DFT results

Task: estimate the DFT (r2SCAN) result for WMo14Cr [P4/mmm].
Answer: site-resolved magnetic moment (W) 0.09 μ_B and site-resolved magnetic moment (Cr) 1.23 μ_B

Task: estimate the DFT (r2SCAN) result for ScMgGe [P-62m].
Answer: site-resolved magnetic moment (Sc) 0.44 μ_B and site-resolved magnetic moment (Mg) 0.06 μ_B

Q: What does DFT (r2SCAN) give for Ba2EuMoO6 [No. 225]?
A: The site-resolved magnetic moment (Eu) is 6.27 μ_B and the site-resolved magnetic moment (Mo) is 0.29 μ_B.

Task: estimate the DFT (r2SCAN) result for Ti3CrRh2 [P4/mmm].
Answer: site-resolved magnetic moment (Cr) 1.29 μ_B

Task: estimate the r²SCAN+rVV10 result for La8PdAs3Te4 [No. 166].
Answer: site-resolved magnetic moment (Pd) 0.04 μ_B

Q: What does r²SCAN+rVV10 give for CrHfSe4 [No. 12]?
A: The site-resolved magnetic moment (Cr) is 2.74 μ_B.

Q: What does DFT (r2SCAN) give for RbCrGeS3 [No. 11]?
A: The site-resolved magnetic moment (Cr) is 2.78 μ_B.

Task: estimate the DFT (r2SCAN) result for Sc6Al2N [No. 225].
Answer: site-resolved magnetic moment (Sc) 0.06 μ_B

Q: What does DFT (r2SCAN) give for Ag2CuInF6 [P21/c]?
A: The site-resolved magnetic moment (Cu) is 0.20 μ_B.

Q: What does DFT (r2SCAN) give for Ti2Fe21B6 [No. 225]?
A: The site-resolved magnetic moment (Ti) is -1.00 μ_B and the site-resolved magnetic moment (B) is -0.21 μ_B.

Task: estimate the r²SCAN+U result for Mn2Sn(PO4)3 [R-3c].
Answer: site-resolved magnetic moment (Mn) 3.78 μ_B

Q: What does DFT (r2SCAN) give for PuMnGe [No. 194]?
A: The site-resolved magnetic moment (Pu) is 4.96 μ_B, the site-resolved magnetic moment (Mn) is -3.83 μ_B and the site-resolved magnetic moment (Ge) is -0.07 μ_B.

Q: What does DFT (r2SCAN) give for Fe6CoPt12 [R-3]?
A: The site-resolved magnetic moment (Fe) is 3.38 μ_B and the site-resolved magnetic moment (Co) is 2.27 μ_B.

Q: What does DFT (r2SCAN) give for Rb2BaLaF8 [No. 119]?
A: The site-resolved magnetic moment (F) is 0.13 μ_B.

Task: estimate the DFT (r2SCAN) result for RbNp(PO4)2 [No. 12].
Answer: site-resolved magnetic moment (Np) 1.81 μ_B

Q: What does DFT (r2SCAN) give for EuBi2S4 [Pnma]?
A: The site-resolved magnetic moment (Eu) is 6.81 μ_B.

Q: What does r²SCAN+U give for K2Ca2NpO6 [C2/m]?
A: The site-resolved magnetic moment (Np) is 1.06 μ_B.

Q: What does DFT (r2SCAN) give for Ni2FeGa [No. 123]?
A: The site-resolved magnetic moment (Ni) is 0.61 μ_B, the site-resolved magnetic moment (Fe) is 2.96 μ_B and the site-resolved magnetic moment (Ga) is -0.05 μ_B.

Q: What does r²SCAN+rVV10 give for U(P2S6)2 [No. 88]?
A: The site-resolved magnetic moment (U) is 1.88 μ_B.

Task: estimate the r²SCAN+U result for Li2CaMoF8 [No. 82].
Answer: site-resolved magnetic moment (Mo) 1.23 μ_B

Q: What does r²SCAN+U give for Ca2LaMoO6 [No. 14]?
A: The site-resolved magnetic moment (Mo) is 0.53 μ_B.

Task: estimate the r²SCAN+U result for LiAc2MoO6 [No. 14].
Answer: site-resolved magnetic moment (Mo) 0.52 μ_B

Q: What does DFT (r2SCAN) give for Hf2FeZn [No. 123]?
A: The site-resolved magnetic moment (Hf) is -0.35 μ_B, the site-resolved magnetic moment (Fe) is 1.76 μ_B and the site-resolved magnetic moment (Zn) is -0.05 μ_B.

Q: What does DFT (r2SCAN) give for NaSr3RhO6 [R-3c]?
A: The site-resolved magnetic moment (Rh) is 0.92 μ_B.